B20 cobalt monosilicide, substitutional gold on the silicon site (Au(Si)), site fraction 1/16 by vdW-DF-cx => largest spin moment on one atom 0.098 μB
ZnSiO3 (Ibam), Be substituting for Si, 1 in 8 by r2SCAN meta-GGA => net spin moment of the cell 2 μB, largest spin moment on one atom 0.440 μB
BaSrAl4Se4Te4 (C222, No. 21) by HSE12 => computed smallest direct gap 3.649 eV, median energy of the optical transitions 6.410 eV
Ag2In2SeS3 (C2) by HSE06 + spin-orbit coupling => undoped Seebeck coefficient (900 K) -550 μV/K
Sr3Mg7Ge4 (C2/m) by r2SCAN meta-GGA => elastic constant (C46) -5.1 GPa
CsLaAs (Imm2) by r2SCAN meta-GGA => formation energy -0.54 eV per atom
orthorhombic CaCl2 (Pnnm), electrons by r2SCAN + spin-orbit coupling => highest power factor over relaxation time (with a coefficient of at least 100 microvolt per K, 300 K) 4.3 ×10¹⁰ W/(m K² s)
CeMnSi2 (Cmcm, No. 63) by r2SCAN meta-GGA => log moment slope with log volume 0.95, hydrostatic bulk modulus 84.1 GPa
marcasite-type ruthenium diantimonide, n-type carriers by r2SCAN + spin-orbit coupling (remark: The undoped crystal's own electrons and holes change the coefficient by 10 μV/K or more up to 10¹⁹ per cm³ at 300 K, up to 10²⁰ at 600 K and up to 10²⁰ at 900 K, and the second set's often at heavier doping and lower temperature too. Those values, of which some even have their sign reversed, hang on the gap, and on giving electrons and holes the same relaxation time. HSE06 gives these bands a gap of 0.52 eV) => Seebeck coefficient at 300 K (doping 1e+18 per cm³) -144 μV/K, Seebeck coefficient at 300 K (doping 1e+19 per cm³) -324 μV/K, Seebeck coefficient at 300 K (doping 1e+20 per cm³) -154 μV/K, Seebeck coefficient at 300 K (doping 1e+21 per cm³) -45 μV/K
SrSbNO2 (Ima2, No. 46) by DFT-LDA (remark: doubtful: it includes the strain energy of another functional's geometry) => formation energy -1.68 eV per atom
TaPt6Cu5 (Cmmm) by r2SCAN meta-GGA => resistivity times mean free path along worst axis 14.6 ×10⁻¹⁶ Ω m²
K2MgCl4 (I4/mmm), electrons by r2SCAN + spin-orbit coupling => Seebeck coefficient at 900 K (doping 1e+18 per cm³) -526 μV/K, Seebeck coefficient at 900 K (doping 1e+19 per cm³) -330 μV/K, Seebeck coefficient at 900 K (doping 1e+20 per cm³) -149 μV/K